Task: estimate the HSE06+D3 result for natisite-type GeLi2O5Ti.
Answer: conventional cell volume (18 atoms) 186.7 Å³